LDA gives SrLa₂SnO₆ (space group R3̄, no. 148) a cell volume V (hexagonal axes) of 453.7 Å³ and a number of formula units Z of 3.

r²SCAN gives SrMgScPt₂ (space group F222, no. 22) a cell volume V of 447.5 Å³ and a number of formula units Z of 4.

optB86b-vdW gives SnO (tin monoxide) (space group P2₁3, no. 198) a cell volume V (Z = 4) of 143.9 Å³.

PBE0 predicts that CaPtAs₂O₈ (space group C2/m, no. 12) has a cell volume V (24 atoms) of 315.3 Å³.

r²SCAN gives Ta₂Si (ditantalum silicide) (space group I4/mcm, no. 140) a cell volume V of 192.1 Å³, a number of formula units Z of 4 and a volume per atom of 16.01 Å³.

GGA-PBEsol gives Si₄C₃Ge (space group Amm2, no. 38) a cell volume V of 201.0 Å³ and a number of formula units Z of 2.

AM05 predicts that LaY₂LuO₆ (space group P3m1, no. 156) has a cell volume V of 138.1 Å³ and a number of atoms in the cell of 10.

rev-vdW-DF2 predicts that AlB₇N₈ (space group Imm2, no. 44) has a cell volume V (32 atoms) of 309.7 Å³.

GGA-PBEsol gives FeNi₂Co₂Pt₄ (space group Cm, no. 8) a cell volume V (18 atoms) of 229.1 Å³.

RPBE predicts that L12 YPt₃ (space group Pm3̄m, no. 221) has a cell volume V (4 atoms) of 71.60 Å³ and a volume per atom of 17.90 Å³.

vdW-DF-cx gives TiGaAl (space group P4/nmm, no. 129) a cell volume V (Z = 2) of 95.68 Å³ and a volume per atom of 15.95 Å³.

TM gives Mg₄Mo₂N (space group I4/mmm, no. 139) a cell volume V (Z = 2) of 240.2 Å³.

PET-MAD-S 1.6 (machine-learned potential) predicts that AuCuSn₂ (space group Pnnm, no. 58) has a cell volume V (8 atoms) of 166.9 Å³ and a volume per atom of 20.86 Å³.

r²SCAN predicts that Ba4SnGeBi4 (space group Cm) has a cell volume V of 775.5 Å³ and a number of formula units Z of 2.

HSE gives MnF₂ (manganese(II) fluoride) (space group Fd3̄m, no. 227) a cell volume V (24 atoms) of 771.4 Å³ and a volume per atom of 32.14 Å³.

r²SCAN predicts that CsAg₂F₇ (space group Pmc2₁, no. 26) has a cell volume V of 359.4 Å³ and a number of formula units Z of 2.